Computed values

With DFT (r2SCAN), we obtain for SrLaNi₂ (Amm2, orthorhombic) a field gradient Vzz (Sr) of 2.13 ×10²¹ V/m², a field gradient's asymmetry (Sr) of 0.61, a quadrupole coupling size (Sr) of 15.7 MHz, a highest NQR line (Sr) of 2.54 MHz, a field gradient Vzz (La) of 9.00 ×10²¹ V/m² and a field gradient's asymmetry (La) of 0.48.

Calculations on Gd₃(BO₃)₂F₃ (C2/c, monoclinic) (temp. 300 K) with DFT (r2SCAN) yield a lattice thermal conductivity (a) of 1.8 W/(m K), a lattice thermal conductivity (b) of 1.9 W/(m K) and a lattice thermal conductivity (c) of 2.1 W/(m K).

With r²SCAN+U, we obtain for BiMn₂O₅ (Pbam, orthorhombic) (temp. 300 K) a median free path (heat carriers) of 43 nm, a median speed (heat carriers) of 2.6 km/s and a median lifetime (heat carriers) of 18 ps.

Calculations on KCaDyCl₆ (P3̄1c, trigonal) with r²SCAN+rVV10 shifted to the HSE06 gap yield a refractive index at 589 nm (across c) of 1.67 and a refractive index at 589 nm (along c) of 1.65.

With DFT (r2SCAN), we obtain for Zr2Nb2Pt (I4/mmm) a permittivity at 633 nm (ε1) of -9.5 and a permittivity at 633 nm (ε2) of 30.

With HISS, we obtain for a (110) slab of NbRu₃Co₂Al₄ (P4mm, tetragonal) (d_slab = 6.4 Å) (remark: doubtful) a density of states within about 0.2 eV of the Fermi level of 0.321 states/eV per atom.

Calculations on Ba₄C₃F (Pm3̄m, cubic) (lattice parameters set to Ba₄O₃F values) with r²SCAN-L yield a density of states within about 0.2 eV of the Fermi level of 1.220 states/eV per atom.

With PBEsol+DMFT, we obtain for TiIrPt₂ (P4/mmm, tetragonal) a largest lasting moment of a d shell in the paramagnet of 0.000 μB, a largest instantaneous moment of a d shell of 1.555 μB and a mass enhancement of the quasiparticles of 1.013.

Calculations on thallium mononitrate (TlNO₃) (R3m, rhombohedral) with SevenNet-0 (machine-learned potential) yield a lowest optical phonon at the zone centre (negative if imaginary) of 65.02 cm⁻¹.

Calculations on Y2Ir4GaSn3 (P-4m2) with DFT (r2SCAN) yield a Poisson ratio of 0.44, a density of 11.2 g/cm³ and a hydrostatic bulk modulus of 145 GPa.

Calculations on MoSbOF₉ (P2₁/c, monoclinic) with r²SCAN+rVV10 yield a formation energy of -2.54 eV per atom.

Calculations on LaBiCu₂O₂Se₂ (P4mm, tetragonal) with DFT (r2SCAN) yield a bulk modulus of 82 GPa.

Calculations on p-type conduction in GaRhS₃ (Pnma, orthorhombic) with r²SCAN+SOC yield a highest power factor over relaxation time (300 K) of 17 ×10¹⁰ W/(m K² s), a highest power factor over relaxation time (600 K) of 34 ×10¹⁰ W/(m K² s) and a highest power factor over relaxation time (900 K) of 47 ×10¹⁰ W/(m K² s).

Calculations on C₁₅H₈ClNO₂ (P1̄, triclinic) with r²SCAN+rVV10 yield a volume of 10.0 Å³ per atom.

Calculations on AuInSn2 (P4/mmm) with DFT (PBEsol) yield a lowest optical phonon at the zone centre (negative if imaginary) of 41.37 cm⁻¹.

Calculations on orthorhombic niobium oxide phosphate (Pnma, orthorhombic) with DFT (r2SCAN) yield a calculated least direct gap of 2.79 eV.

With DFT (r2SCAN), we obtain for La₂GeSi₃ (Imm2, orthorhombic) a unscreened plasma energy of free electrons of 4.83 eV, a least unscreened plasma energy over polarisations of 4.71 eV, a lowest plasmon of 14.49 eV, a plasmonic quality −ε1/ε2 at 633 nm of 0.23, a sunlight absorbed by an opaque piece of 39 % and a daylight through a 10 nm film of 29 %.

With DFT (r2SCAN), we obtain for La3AgO (Cmcm) a free path beyond which half of the heat is carried at 300 K by the Boltzmann equation in r2SCAN of 13.9 nm, a share of the heat-carrying phonons' scattering that is by four-phonon collisions at 300 K by the Boltzmann equation in r2SCAN of 7.2 % and a rise in the lattice thermal conductivity in r2SCAN at 300 K with one isotope of each element of 0.07 %.

With r²SCAN+U, we obtain for GdCoTeO6 (P-31c) a sizes of spin moments (with spin-orbit coupling, Gd) of 6.85 μB and a net spin moment (with spin-orbit coupling) of 6.97 μB per formula unit.

Calculations on Li₃Mg₅GeBi₃ (R3m, rhombohedral) with r²SCAN+rVV10 yield a mean Bader charge (Li) of 0.87 e, a mean Bader charge (Mg) of 1.53 e, a mean Bader charge (Ge) of -3.04 e and a mean Bader charge (Bi) of -2.40 e.

Calculations on LiCaAs (Pnma) with DFT (r2SCAN) yield a hole mass (along a) of 0.24 m_e, a hole mass (along c) of 0.70 m_e and a hole mass (along b) of 0.83 m_e.

Calculations on LaCoPt (Imma) with DFT (PBEsol) yield a density of states within about 0.4 eV of the Fermi level of 0.843 states/eV per atom, a spin polarisation near the Fermi level of -17.23 % and a largest spin moment on one atom of 0.590 μB.

With DFT (r2SCAN), we obtain for NaSmUO₅ (P2₁/c, monoclinic) a density of 6.71 g/cm³.

With DFT (r2SCAN), we obtain for a (001) slab of beta-beryllium monoxide (terminated by BeO over BeO) a surface energy of 1.97 J/m².